Computed values

monoclinic Mg2P2Se6 (C2/m), T/K = 300 | r2SCAN+rVV10 | lattice thermal conductivity κL: 5.3 W/m·K | κ_lat without phonon-isotope scattering: 5.4 W/m·K | lattice thermal conductivity at a grain size of 100 nm: 3.1 W/m·K | phononic thermal diffusivity: 3.4 mm²/s | heat capacity at constant volume (Cv): 1.55 MJ/(m³ K) | Cv-weighted anharmonic phonon linewidth as % of frequency: 1.6